{"formula": "hexagonal niobium disilicide", "xc": "DFT-PBE", "unit-cell volume (Z = 3) [Å³]": 132.9}
{"formula": "beta-V2N", "sg": "P-31m", "xc": "DFT-PBE", "conventional cell volume [Å³]": 94.99, "number of atoms in the cell": 9}